First-principles data

Formula, Space group, Case, Method, Remark, Result, experiment
NaLiMoCl6, P-31c, -, r2SCAN+U, -, energy above hull 9 meV/atom; density 2.64 g/cm³, -
BaPt2S4, P2_1/m, -, DFT-r2SCAN, -, elastic constant (C11) 97.7 GPa; elastic constant (C12) 45.1 GPa; elastic constant (C13) 42.4 GPa; elastic constant (C22) 117 GPa; elastic constant (C23) 33.7 GPa; elastic constant (C33) 66.1 GPa, -
YbUTe4, Imm2, -, r2SCAN+rVV10, -, resistivity times mean free path along worst axis 313 ×10⁻¹⁶ Ω m², -
C4H14O8P2Zn, C2/c, -, r2SCAN+rVV10, -, bulk modulus 20 GPa, -
orthorhombic silicon disulfide, -, free holes, r2SCAN+SOC, -, Seebeck coefficient at 300 K (doping 1e+18 per cm³) 640 μV/K; Seebeck coefficient at 300 K (doping 1e+19 per cm³) 442 μV/K; Seebeck coefficient at 300 K (doping 1e+20 per cm³) 249 μV/K; Seebeck coefficient at 300 K (doping 1e+21 per cm³) 78 μV/K, -
V3MoGa2C2, P3m1, -, DFT-r2SCAN, -, shear modulus 126 GPa; Young's modulus 311 GPa; Poisson ratio 0.23; density 7.05 g/cm³; hydrostatic bulk modulus 193 GPa; universal anisotropy index 0.27, -
gallium antimonide (110) (F-43m)/indium arsenide (110) (F-43m) interface, -, -, r2SCAN+rVV10 with HSE06 band edges, -, valence offset (film less substrate) 0.58 eV; conduction offset (film less substrate) 0.90 eV, "the interface of GaSb with InAs: valence band offset = 0.51 eV (GaSb's edge is the higher, broken-gap lineup; from measured gap break plus InAs gap), conduction band offset = 0.92 eV (in size)"
sillimanite (Al2SiO5), -, for T = 600 K, DFT-r2SCAN, -, median free path (heat carriers) 20 nm; median speed (heat carriers) 4.5 km/s; median lifetime (heat carriers) 4.0 ps, -
MoPO4, Cmcm, for T = 300 K, r2SCAN+U, -, frequency below which heat is carried in 100 nm grains (50%) 114 cm-1; frequency below which heat is carried in 100 nm grains (90%) 234 cm-1, -
BiMgTi(PO4)3, R3c, -, r2SCAN+SOC, -, valence spin splitting 6 meV; valence spin splitting coefficient α 0.09 eV Å; conduction spin splitting 2 meV, -
BaAg2MnS4, I222, -, DFT-r2SCAN, -, vibrational free energy (50 K) 27 meV/atom; vibrational free energy (100 K) 21 meV/atom; vibrational free energy (200 K) -4 meV/atom; vibrational free energy (298 K) -39 meV/atom; vibrational free energy (600 K) -191 meV/atom; vibrational free energy (1000 K) -452 meV/atom, -
YHBrCl, R3m, -, r2SCAN+rVV10, -, energy above hull 2 meV/atom; cohesive energy 4.30 eV/atom; density 4.09 g/cm³, -
CaRuB4, Cmmm, -, DFT-r2SCAN, -, absorption of a small sphere in water (400 to 700 nm) 13 μm²/μm³; absorption of a small sphere in water (700 to 1350 nm) 5.0 μm²/μm³, -
VNi5In, P4/mmm, -, DFT-r2SCAN, -, wavelength (dip in reflectance) 700 nm; reflectance (dip in reflectance) 64 %, -
AgPuMo2O8, I-4, -, DFT-r2SCAN, -, energy of formation -2.26 eV per atom, -
Sn3S2Se4, P-3m1, -, r2SCAN+rVV10, without LO-TO splitting, top optical phonon 333 cm⁻¹, -
BiPdSbO6, P312, -, DFT-r2SCAN, -, electron mass (in the ab plane) 0.62 m_e; electron mass (along c) 0.68 m_e, -
Ti6In2O, Fm-3m, -, DFT-PBEsol, -, shear modulus (Hill average) 57.29 GPa; Young's modulus (Hill average) 151.1 GPa; elastic constant C11 173.2 GPa; elastic constant C12 121.4 GPa; elastic constant C44 96.79 GPa; Poisson's ratio (Hill average) 0.318, -
Ca3Pt7Si2, R-3m, -, DFT-r2SCAN, -, elastic constant (C11) 235 GPa; elastic constant (C12) 85.1 GPa; elastic constant (C13) 98.2 GPa; elastic constant (C33) 261 GPa; elastic constant (C44) 48.9 GPa; elastic constant (C14) 14.9 GPa, -
C10H7ClN4, P-1, -, r2SCAN+rVV10, -, mean electron mass 7.20 electron masses, -
Mg2InWO6, P1, -, r2SCAN+U, -, mean Bader charge (Mg) 1.76 e; mean Bader charge (In) 1.97 e; mean Bader charge (W) 2.87 e; mean Bader charge (O) -1.39 e, -
LaRhPd2Al4, R-3m, -, DFT-r2SCAN, -, absorption of a small sphere in water (400 to 700 nm) 24 μm²/μm³; absorption of a small sphere in water (700 to 1350 nm) 6.3 μm²/μm³, -
K2Zn2Mo3O12, P21/c, -, DFT-r2SCAN, -, "electrons per atom (filled shells, O 2p) 4.9; band centre from the valence band top (filled shells, O 2p) -2.07 eV", -
MgVO3, Cmcm, "-3% [001] uniaxial strain, lateral dimensions fixed", DFT-PBEsol, -, lowest optical phonon at the zone centre (negative if imaginary) 77.48 cm⁻¹, -